Simulation summary

Q: What does r²SCAN shifted to the HSE06 gap give for ReCaF₆ [R3̄]?
A: The n∞ is 1.47, the electronic dielectric constant is 2.17, the 589 nm refractive index is 1.48, the Δn(λ → ∞) is 0.007, the optical birefringence at 589 nm is 0.007 and the Abbe coefficient is 67.

Q: What does r2SCAN give for CuLuO₂ [P4₂/mmc]?
A: The atomic volume is 19 Å3/atom.

Task: estimate the LDA (VWN) result for SmGd2AlN [P4/mmm].
Answer: magnetization M 4.0 μB per atom

Q: What does r²SCAN+rVV10 shifted to the HSE06 gap give for C10H12AgN3O6 [P-1]?
A: The refractive index for 589 nm light polarised at an angle of 42° to the a-axis is 1.61, the refractive index at 589 nm for light polarized at 54° to b is 1.86 and the refractive index at 25° from [001] at a wavelength of 589 nm is 1.95.

Q: What does r²SCAN+SOC give for electron transport in NaClO₄·2H₂O [P1̄]?
A: The S at carrier concentration 1e+18 cm⁻³ and T = 900 K is -568 μV K⁻¹, the S at carrier concentration 1e+19 cm⁻³ and T = 900 K is -370 μV K⁻¹ and the S at carrier concentration 1e+20 cm⁻³ and T = 900 K is -183 μV K⁻¹.

Task: estimate the r2SCAN result for CrNa₆P₄ [P6₃mc].
Answer: average Bader volume per Na atom 10.2 Å3, average Bader volume per Cr atom 11.6 Å3 and average Bader volume per P atom 42.6 Å3

Q: What does r²SCAN+rVV10 give for SbTeAt [C2/m]?
A: The b-axis hole effective mass is 0.36 m0, the valence-band hole effective mass at an angle of 8° to a is 0.49 m0 and the effective mass of holes at 8° to the ab-plane normal is 2.6 m0.

Q: What does r²SCAN+rVV10 give for Cu3(SeO3)2F2 [C2/m]?
A: The energy above hull (E_hull) is 61 meV per atom, the cohesive energy per atom is 3.84 eV per atom and the mass density is 4.75 g cm⁻³.